First-principles data

According to PET-OMat-S (machine-learned potential), Li₃Au [Fm3̄m] has a conventional cell volume (16 atoms) of 247.8 Å³.
According to PET-MAD-S 1.6 (machine-learned potential), Na₂TaNO₆ [R32] has a conventional cell volume (hexagonal axes) of 428.0 Å³ and a number of atoms in the cell of 30.
According to DFT (PBEsol), Y₄GaN₅ [C2/m] has a conventional cell volume of 269.4 Å³, a number of formula units Z of 2 and a volume per atom of 13.47 Å³.
At the HISS level, Ti₂CoPtSi₂ [R3m] shows a conventional cell volume (hexagonal axes) of 277.9 Å³ and a number of formula units Z of 3.
According to r2SCAN meta-GGA, HfZr₂Bi₃ [Cmcm] has a conventional cell volume (Z = 4) of 601.9 Å³.
At the r2SCAN meta-GGA level, hcp silver shows a conventional cell volume of 34.72 Å³, a number of atoms in the cell of 2 and a volume per atom of 17.36 Å³.
According to HSE06 hybrid DFT, SbVO₄ [I4₁/a] has a conventional cell volume (Z = 4) of 288.1 Å³.
At the DFT (PBEsol) level, TiZr₂Si₂ [P4/mbm] shows a conventional cell volume of 172.5 Å³ and a number of formula units Z of 2.